DFT results

We ran DD-RSH-CAM with spin-orbit coupling on NH4In8(PH4)I10 [P1] and found that its calculated energy by which the lowest direct gap exceeds the band gap with the DD-RSH-CAM functional is 0.10 eV.